GGA-PBE gives RbZrCl<sub>5</sub> in No. 12 (compare: mixture) a volume in PBE of 32.28 Å³ per atom and a formation energy in PBE of -1.917 eV per atom.

GGA-PBE gives La(OH)<sub>3</sub>·5H<sub>2</sub>O in No. 8 (compare: mixture) a volume in PBE of 9.92 Å³ per atom and a formation energy in PBE of -1.312 eV per atom.

GGA-PBE gives Cd(OH)Cl·4H<sub>2</sub>O in No. 1 (compare: mixture) a volume in PBE of 10.49 Å³ per atom and a formation energy in PBE of -1.020 eV per atom.

GGA-PBE gives Na<sub>3</sub>BiCdO<sub>5</sub> in No. 2 (compare: mixture) a volume in PBE of 13.59 Å³ per atom and a formation energy in PBE of -1.316 eV per atom.